DFT results

GaIr5Mg2B2 (P4/mbm, No. 127) by r²SCAN -> shear modulus μ 120 GPa, Young modulus 308 GPa
RuW3V2 (I41/amd, No. 141) by r²SCAN -> shear modulus μ 126 GPa, Young modulus 329 GPa, lateral contraction ratio ν 0.30, density ρ 14.2 g/cm³, hydrostatic bulk modulus 281 GPa, A_U 0.08
Sr4ZrGe3O12 (Im-3m) by r²SCAN -> shear modulus μ 124 GPa, Young modulus 304 GPa
In2Ti3Hf2 (C2/m, No. 12) by r²SCAN -> shear modulus μ 44.0 GPa, Young modulus 115 GPa, lateral contraction ratio ν 0.31, density ρ 8.67 g/cm³, hydrostatic bulk modulus 101 GPa, A_U 1.9
CrAuO2 (R-3m, No. 166) by r²SCAN+U -> shear modulus μ 62 GPa, Young modulus 167 GPa
Mg3FeAl12Si4O24(BO3)4 (Pm) by r²SCAN+U -> shear modulus μ 86.2 GPa, Young modulus 218 GPa, lateral contraction ratio ν 0.26, density ρ 3.00 g/cm³, hydrostatic bulk modulus 151 GPa, A_U 0.55
SrCrSnP3O12 (R-3, No. 148) by r²SCAN+U -> shear modulus μ 55.5 GPa, Young modulus 127 GPa, lateral contraction ratio ν 0.15, density ρ 3.91 g/cm³, hydrostatic bulk modulus 51.5 GPa, A_U 0.94
Ba2AuP3 (P21/c) by r²SCAN+rVV10 -> shear modulus μ 30.6 GPa, Young modulus 77.9 GPa, lateral contraction ratio ν 0.27, density ρ 6.11 g/cm³, hydrostatic bulk modulus 55.2 GPa, A_U 0.26
Co2TaB2 (I4/mmm, No. 139) by r²SCAN -> shear modulus μ 202 GPa, Young modulus 500 GPa
Ca2RuZn2 (Immm) by r²SCAN -> shear modulus μ 13.3 GPa, Young modulus 36.6 GPa, lateral contraction ratio ν 0.38, density ρ 4.81 g/cm³, hydrostatic bulk modulus 49.6 GPa, A_U 30
SrAuP (P63/mmc) by r²SCAN -> shear modulus μ 41.9 GPa, Young modulus 105 GPa, lateral contraction ratio ν 0.25, density ρ 7.55 g/cm³, hydrostatic bulk modulus 67.7 GPa, A_U 0.34
Ru4TiSc3 (R-3m, No. 166) by r²SCAN -> shear modulus μ 69.9 GPa, Young modulus 184 GPa, lateral contraction ratio ν 0.32, density ρ 7.74 g/cm³, hydrostatic bulk modulus 169 GPa, A_U 0.53
ordered Sr0.5Ca0.5TiN2 (P4mm, No. 99) by r²SCAN -> shear modulus μ 44.8 GPa, Young modulus 121 GPa, lateral contraction ratio ν 0.35, density ρ 4.15 g/cm³, hydrostatic bulk modulus 136 GPa, A_U 7.6
MnCo3C (Pm-3m) by r²SCAN -> shear modulus μ 91.2 GPa, Young modulus 239 GPa, lateral contraction ratio ν 0.31, density ρ 7.68 g/cm³, hydrostatic bulk modulus 212 GPa, A_U 0.04
Cr3RbS5 (C2/m, No. 12) by r²SCAN -> shear modulus μ 38.1 GPa, Young modulus 93.9 GPa, lateral contraction ratio ν 0.23, density ρ 3.78 g/cm³, hydrostatic bulk modulus 56.4 GPa, A_U 0.49
Al3Zn6Ag (P-3m1, No. 164) by r²SCAN -> shear modulus μ 30.0 GPa, Young modulus 81.3 GPa, lateral contraction ratio ν 0.35, density ρ 6.36 g/cm³, hydrostatic bulk modulus 91.1 GPa, A_U 2.1
Ni19Ge12 (C2, No. 5) by r²SCAN -> shear modulus μ 61.8 GPa, Young modulus 166 GPa, lateral contraction ratio ν 0.34, density ρ 8.63 g/cm³, hydrostatic bulk modulus 171 GPa, A_U 0.16
Mg2Se3O8 (C2/c, No. 15) by r²SCAN -> shear modulus μ 28.5 GPa, Young modulus 69.8 GPa, lateral contraction ratio ν 0.22, density ρ 3.66 g/cm³, hydrostatic bulk modulus 42.0 GPa, A_U 0.71
InAuCuNi (F-43m, No. 216) by r²SCAN -> shear modulus μ 28.6 GPa, Young modulus 80.6 GPa, lateral contraction ratio ν 0.41, density ρ 12.2 g/cm³, hydrostatic bulk modulus 149 GPa, A_U 23
CaMg4Ag2 (P42/mnm) by r²SCAN -> shear modulus μ 20.4 GPa, Young modulus 53.3 GPa, lateral contraction ratio ν 0.31, density ρ 3.69 g/cm³, hydrostatic bulk modulus 45.9 GPa, A_U 1.3
La2NiPt (P21/m) by r²SCAN -> shear modulus μ 17.3 GPa, Young modulus 48.2 GPa, lateral contraction ratio ν 0.39, density ρ 9.15 g/cm³, hydrostatic bulk modulus 73.1 GPa, A_U 0.65
BiLuSr2O6 (P21/c, No. 14) by r²SCAN+rVV10 -> shear modulus μ 74 GPa, Young modulus 188 GPa
Sn4Au3Rb (P4/mmm, No. 123) by r²SCAN -> shear modulus μ 15 GPa, Young modulus 41 GPa
K4TeO4 (P-1) by r²SCAN -> shear modulus μ 13 GPa, Young modulus 34 GPa